Task: estimate the r2SCAN+rVV10 result for Cu2MgSiS4 [I-42m].
Answer: pressure coefficient of the mean refractive index 3.32 10⁻³ per GPa, largest stress-optical coefficient 27.2 per TPa, max. AOFM for longitudinal acoustic waves 2.84 10⁻¹⁵ s³/kg and maximum n⁷p²/(ρv) for Brillouin scattering 282.2 10⁻⁹ m² s/kg